Calculations on Ca₂ZrTiO₆ [P4/mmm] with rigid-ion Morse (force field) yield a cell volume of 127.2 Å³, a number of atoms in the cell of 10 and a volume per atom of 12.72 Å³.
With r2SCAN meta-GGA, we obtain for NaLiO₂ [P6₃/mmc] a cell volume V (8 atoms) of 82.35 Å³.
With SevenNet-l3i5 (machine-learned potential), we obtain for Sn2Bi2S5 [Cm] a unit-cell volume of 499.5 Å³, a number of atoms in the cell of 18 and a volume per atom of 27.75 Å³.
With HSE06 hybrid DFT, we obtain for Mg₃Hg₂Te₅ [R3m] a volume of the conventional unit cell (hexagonal axes, 30 atoms) of 1032 Å³.
Calculations on MgZnO₂ [Pm] with DFT (PBE) yield a unit cell volume of 196.5 Å³ and a number of atoms in the cell of 16.
With r2SCAN meta-GGA, we obtain for Lu₃Pd₂CuAl₃ [P6̄2m] a cell volume of 166.4 Å³, a number of atoms in the cell of 9 and a volume per atom of 18.49 Å³.
With PET-OMat-S (machine-learned potential), we obtain for TiMoN [C2] a unit-cell volume (Z = 8) of 295.6 Å³.
Calculations on KNaZn2P2 [P-3m1] with r2SCAN meta-GGA yield a volume of the unit cell of 131.1 Å³, a number of formula units Z of 1 and a volume per atom of 21.84 Å³.
Calculations on vacancy-ordered double perovskite cesium tin(IV) iodide with r2SCAN meta-GGA yield a volume of the unit cell (36 atoms) of 1659 Å³.
With PET-OMAD-S (machine-learned potential), we obtain for TiNbCN [P4/mmm] a unit cell volume (Z = 1) of 41.05 Å³.
With r2SCAN+D3(BJ)-ATM, we obtain for Au₅Cu [Cmmm] a conventional cell volume (12 atoms) of 197.7 Å³ and a volume per atom of 16.47 Å³.
With DFT (PBEsol), we obtain for Ge₄SSeTe₂ [C2/m] a unit cell volume (16 atoms) of 366.0 Å³.
With r2SCAN meta-GGA, we obtain for HfCoGa₅ [P4/mmm] a cell volume of 109.6 Å³ and a number of formula units Z of 1.
Calculations on half-Heusler ThPtSn with r2SCAN meta-GGA yield a volume of the unit cell (Z = 4) of 314.0 Å³.
With r2SCAN meta-GGA, we obtain for CsInBr₂ [Imma] a volume of the unit cell of 610.9 Å³, a number of formula units Z of 4 and a volume per atom of 38.18 Å³.
Calculations on MgPbSnTe3 [P3m1] with rSCAN yield a conventional cell volume (6 atoms) of 187.9 Å³.